| formula | space group | case | functional | surface ionization energy [eV] |
|---|---|---|---|---|
| Ba3AgBiO6 | R-3c | (01-12) surface, ending in half a plane of Bi over O, from the bulk band edges | HSE06 hybrid DFT | 5.04 |
| monoclinic Sn5O6 | P21/c, #14 | (100) face, top layer Sn, then O, O, Sn and O, from the bulk band edges | HSE06 hybrid DFT | 5.15 |